Computed values

Task: estimate the r²SCAN result for CaIr (P63/mmc).
Answer: conventional cell volume (Z = 2) 96.92 Å³ and volume per atom 24.23 Å³

Q: What does r²SCAN give for Hf10PdPt (C2/m)?
A: The volume of the conventional unit cell is 496.6 Å³ and the number of atoms in the cell is 24.

Task: estimate the GFN1-xTB (tight binding) result for wurtzite SiC.
Answer: cell volume 45.27 Å³ and number of formula units Z 2

Task: estimate the PBEsol result for SrAg2Te2 (I4/mmm).
Answer: unit cell volume 264.5 Å³ and number of formula units Z 2

Task: estimate the r²SCAN result for OsIrSiP7 (Pc).
Answer: volume of the unit cell (20 atoms) 314.8 Å³

Task: estimate the PET-OMat-S (machine-learned potential) result for Si7C (Amm2).
Answer: unit cell volume (16 atoms) 281.3 Å³

Task: estimate the r²SCAN result for rock salt BaS.
Answer: unit cell volume 267.4 Å³ and number of formula units Z 4

Task: estimate the PBEsol result for V2Cu3 (I4/mmm).
Answer: conventional cell volume (Z = 2) 119.4 Å³

Task: estimate the r²SCAN result for B1 CdS.
Answer: unit cell volume (Z = 4) 162.6 Å³ and volume per atom 20.32 Å³

Task: estimate the r²SCAN result for Na3TlY2O6 (C2/m).
Answer: unit cell volume 328.1 Å³ and number of formula units Z 2

Q: What does PET-MAD-S 1.6 (machine-learned potential) give for Sc5Bi (Cmmm)?
A: The volume of the conventional unit cell is 290.9 Å³ and the number of atoms in the cell is 12.

Task: estimate the r²SCAN result for Li2Cu3SbO8 (R-3).
Answer: unit cell volume (hexagonal axes) 456.5 Å³ and number of atoms in the cell 42

Task: estimate the r²SCAN result for MgTi2Ir3 (P4/mmm).
Answer: conventional cell volume (6 atoms) 89.93 Å³ and volume per atom 14.99 Å³

Q: What does PBEsol give for Tl4Bi3Sb (I4/mmm)?
A: The volume of the unit cell is 473.9 Å³, the number of atoms in the cell is 16 and the volume per atom is 29.62 Å³.

Task: estimate the PET-OMat-S (machine-learned potential) result for Au2CuAlTe4 (C2).
Answer: conventional cell volume (16 atoms) 468.9 Å³

Q: What does r2SCAN+U give for CoIrAsO6 (P-31c)?
A: The unit cell volume is 187.2 Å³ and the number of atoms in the cell is 18.

Q: What does PBEsol give for Tl4InBr3I2 (C2/m)?
A: The unit cell volume is 745.4 Å³ and the number of formula units Z is 2.

Q: What does PBEsol give for ZrTi5Al3 (P-6m2)?
A: The unit cell volume (Z = 2) is 301.5 Å³.

Task: estimate the PBEsol result for L12 Pt3In.
Answer: volume of the unit cell (4 atoms) 63.24 Å³

Task: estimate the PBEsol result for Cs2Ga2BiAsO (Cm).
Answer: conventional cell volume (Z = 2) 401.6 Å³

Q: What does PBEsol give for In2Al4P3As3 (Cm)?
A: The unit-cell volume (24 atoms) is 556.7 Å³.

Q: What does r²SCAN give for Rh4As4SO3 (Cm)?
A: The volume of the conventional unit cell is 350.2 Å³, the number of formula units Z is 2 and the volume per atom is 14.59 Å³.

Task: estimate the r2SCAN+rVV10 result for LiMgZnAlTe4 (I-4).
Answer: unit cell volume 479.4 Å³ and number of atoms in the cell 16

Task: estimate the r2SCAN+rVV10 result for C6H10Cl2N2O (P-1).
Answer: cell volume V 407.8 Å³ and number of atoms in the cell 42

Q: What does MACE-MPA-0 (machine-learned potential) give for NaCuSe (Cmme) (remark: doubtful: it relaxed to a cell whose proportions differ from the given one's by over 8%)?
A: The unit-cell volume is 305.0 Å³, the number of atoms in the cell is 12 and the volume per atom is 25.42 Å³.

Q: What does r²SCAN give for Pd3Se8 (R-3)?
A: The unit cell volume (hexagonal axes, Z = 3) is 710.5 Å³.

Q: What does HSE06 give for AgCu2AlO4 (I-42m)?
A: The conventional cell volume (16 atoms) is 182.0 Å³.

Q: What does LDA give for Sc6Nb3C8 (P-31m)?
A: The conventional cell volume is 208.1 Å³, the number of formula units Z is 1 and the volume per atom is 12.24 Å³.

Task: estimate the r2SCAN+rVV10 result for AcOI (P4/nmm).
Answer: cell volume (Z = 2) 167.0 Å³

Q: What does r²SCAN give for La2SbO2 (I4/mmm)?
A: The volume of the conventional unit cell is 230.8 Å³, the number of atoms in the cell is 10 and the volume per atom is 23.08 Å³.

Q: What does BEEF-vdW give for MgBeCu2F8 (P-1)?
A: The cell volume is 135.1 Å³ and the number of formula units Z is 1.

Task: estimate the r²SCAN result for Ba2Ga2Al (C2/m).
Answer: cell volume (20 atoms) 595.6 Å³ and volume per atom 29.78 Å³